{"compound": "Sc3Pd2Zn3Ga", "space_group": "P-6, no. 174", "method": "DFT-PBEsol", "remark": "doubtful", "mean density of states in a window of roughly ±0.2 eV centred on E_F [states/eV per atom]": 0.618}
{"compound": "SrPtTe", "space_group": "I41md", "method": "DFT-r2SCAN", "mean density of states in a window of roughly ±0.2 eV centred on E_F [states/eV per atom]": 0.173}
{"compound": "CrTi2HfN4", "space_group": "R3m, no. 160", "method": "DFT-r2SCAN", "mean density of states in a window of roughly ±0.2 eV centred on E_F [states/eV per atom]": 0.296, "spin polarization near the Fermi level [%]": -19.93, "maximum local spin moment [Bohr magnetons]": 2.462}
{"compound": "HfGeS", "space_group": "P4/nmm", "method": "DFT-r2SCAN", "mean density of states in a window of roughly ±0.2 eV centred on E_F [states/eV per atom]": 0.156, "direction-averaged Drude plasma frequency [eV]": 2.971, "free-carrier plasma energy in the ab plane [eV]": 3.559, "Drude ħω_p (c-axis component) [eV]": 1.076, "ρ_0λ averaged over transport directions [10⁻¹⁶ Ω m²]": 40.83, "(ρλ)_ab [10⁻¹⁶ Ω m²]": 29.25}
{"compound": "La2NiP2", "space_group": "I4/mmm, no. 139", "method": "MS2", "mean density of states in a window of roughly ±0.2 eV centred on E_F [states/eV per atom]": 0.266}
{"compound": "NiCu3Al", "space_group": "I4mm, no. 107", "method": "DFT-HSE06", "mean density of states in a window of roughly ±0.2 eV centred on E_F [states/eV per atom]": 0.310}
{"compound": "Ba2P2O5", "space_group": "P4/mmm, no. 123", "system": "on the lattice of Ba2V2O5", "method": "WC", "mean density of states in a window of roughly ±0.2 eV centred on E_F [states/eV per atom]": 0.113}
{"compound": "Hf3N (10-10)", "space_group": "R-3c, no. 167", "system": "8.0 Å film", "method": "DFT-HSE06", "mean density of states in a window of roughly ±0.2 eV centred on E_F [states/eV per atom]": 0.464}
{"compound": "Au3Cd2", "space_group": "I4/mmm, no. 139", "method": "mBEEF", "mean density of states in a window of roughly ±0.2 eV centred on E_F [states/eV per atom]": 0.255}
{"compound": "ScSn", "space_group": "Cmcm, no. 63", "method": "DFT-HSE06", "mean density of states in a window of roughly ±0.2 eV centred on E_F [states/eV per atom]": 0.440, "Fermi-surface average of v_F [10⁵ m/s]": 5.611}
{"compound": "CrAl (110)", "space_group": "Imma, no. 74", "system": "8.6 Å film", "method": "DFT-r2SCAN", "remark": "doubtful", "mean density of states in a window of roughly ±0.2 eV centred on E_F [states/eV per atom]": 0.570, "spin polarization near the Fermi level [%]": 6.31, "maximum local spin moment [Bohr magnetons]": 3.330}
{"compound": "ZrTiPt", "space_group": "P4/nmm, no. 129", "method": "SCAN", "mean density of states in a window of roughly ±0.2 eV centred on E_F [states/eV per atom]": 0.568}
{"compound": "Pd2Te", "space_group": "P63/mmc, no. 194", "method": "r2SCAN+rVV10", "mean density of states in a window of roughly ±0.2 eV centred on E_F [states/eV per atom]": 0.586}
{"compound": "V8Zn", "space_group": "I4/mmm, no. 139", "system": "+1% uniaxial strain along [100]", "method": "BEEF-vdW", "remark": "doubtful: the average over energy may be far from the value at the Fermi level itself, and can even change the other way", "mean density of states in a window of roughly ±0.2 eV centred on E_F [states/eV per atom]": 1.254}
{"compound": "Zr3C", "space_group": "R-3c", "method": "DFT-HSE06", "mean density of states in a window of roughly ±0.2 eV centred on E_F [states/eV per atom]": 0.596}
{"compound": "Ag3O4", "system": "(010) film, about 9 Å thick", "method": "DFT-r2SCAN", "mean density of states in a window of roughly ±0.2 eV centred on E_F [states/eV per atom]": 0.584}
{"compound": "epsilon-TiO", "method": "DFT-PBEsol", "remark": "doubtful: the average over energy may be far from the value at the Fermi level itself, and can even change the other way", "mean density of states in a window of roughly ±0.2 eV centred on E_F [states/eV per atom]": 0.152}
{"compound": "ordered Ba0.5Sr0.5Ni2", "space_group": "Immm, no. 71", "method": "HISS", "mean density of states in a window of roughly ±0.2 eV centred on E_F [states/eV per atom]": 0.299}
{"compound": "MoRu5Al4", "space_group": "P4/mmm", "method": "vdW-DF3-opt2", "mean density of states in a window of roughly ±0.2 eV centred on E_F [states/eV per atom]": 0.756}
{"compound": "HfV2SiC4", "space_group": "P3m1", "system": "at 8 GPa", "method": "DFT (LDA)", "mean density of states in a window of roughly ±0.2 eV centred on E_F [states/eV per atom]": 0.663}
{"compound": "TiRh2Al5", "space_group": "Cm, no. 8", "system": "-1.6% uniaxial strain along [001]", "method": "DFT-HSE06", "mean density of states in a window of roughly ±0.2 eV centred on E_F [states/eV per atom]": 0.383}
{"compound": "HfTiNS", "space_group": "P63mc", "method": "DFT-r2SCAN", "mean density of states in a window of roughly ±0.2 eV centred on E_F [states/eV per atom]": 0.425}
{"compound": "WNb2S4Se2", "space_group": "P3m1, no. 156", "system": "+4.5% biaxial strain in the (0001) plane, other dimensions held", "method": "r2SCAN+D3(BJ)", "mean density of states in a window of roughly ±0.2 eV centred on E_F [states/eV per atom]": 0.709, "energy relative to the unstrained structure [meV atom⁻¹]": 56.21, "mean in-plane stress (negative in compression) [GPa]": 9.230}
{"compound": "Pt4SiP", "space_group": "R-3m", "system": "on the lattice of Rh4SiP", "method": "optB88-vdW", "mean density of states in a window of roughly ±0.2 eV centred on E_F [states/eV per atom]": 0.759}
{"compound": "Sc2InS", "space_group": "R3m, no. 160", "method": "DFT-PBEsol", "mean density of states in a window of roughly ±0.2 eV centred on E_F [states/eV per atom]": 0.540, "Fermi-surface average of v_F [10⁵ m/s]": 3.583, "shear modulus (VRH average) [GPa]": 47.18, "Young's modulus (Voigt–Reuss–Hill average) [GPa]": 118.5, "elastic stiffness c11 [GPa]": 133.7, "elastic stiffness c12 [GPa]": 44.28}
{"compound": "TiTaCd2", "space_group": "P4/mmm", "method": "DFT-PBEsol", "mean density of states in a window of roughly ±0.2 eV centred on E_F [states/eV per atom]": 0.915, "Fermi-surface average of v_F [10⁵ m/s]": 3.658, "spin polarization near the Fermi level [%]": -7.61, "shear modulus (VRH average) [GPa]": 48.58, "Young's modulus (Voigt–Reuss–Hill average) [GPa]": 127.8, "elastic stiffness c11 [GPa]": 194.4}
{"compound": "MoFeIr2", "space_group": "P4/mmm", "method": "optB86b-vdW", "mean density of states in a window of roughly ±0.2 eV centred on E_F [states/eV per atom]": 0.766, "Fermi-surface average of v_F [10⁵ m/s]": 3.954}
{"compound": "SrVNiAs2", "space_group": "I-4m2", "method": "DFT-HSE06", "mean density of states in a window of roughly ±0.2 eV centred on E_F [states/eV per atom]": 0.182, "spin polarization near the Fermi level [%]": 35.66, "maximum local spin moment [Bohr magnetons]": 1.856}
{"compound": "Pd5Sn", "space_group": "R32, no. 155", "method": "optB88-vdW", "mean density of states in a window of roughly ±0.2 eV centred on E_F [states/eV per atom]": 0.644}
{"compound": "Ag3BiS2Te2", "space_group": "C2, no. 5", "method": "DFT (LDA)", "mean density of states in a window of roughly ±0.2 eV centred on E_F [states/eV per atom]": 0.605}
{"compound": "WMo2Ge2Si4", "space_group": "C2/m, no. 12", "method": "DFT-r2SCAN", "mean density of states in a window of roughly ±0.2 eV centred on E_F [states/eV per atom]": 0.078}
{"compound": "ordered RhIn0.25Al0.75", "space_group": "P4/mmm, no. 123", "system": "-3% biaxial strain in the (001) plane", "method": "DFT-r2SCAN", "mean density of states in a window of roughly ±0.2 eV centred on E_F [states/eV per atom]": 0.268, "energy relative to the unstrained structure [meV atom⁻¹]": 12.73, "mean in-plane stress (negative in compression) [GPa]": -5.879}